{"formula": "rock-salt holmium(III) nitride", "xc": "r²SCAN+rVV10", "unit cell volume [Å³]": 113.1, "number of formula units Z": 4, "volume per atom [Å³]": 14.14}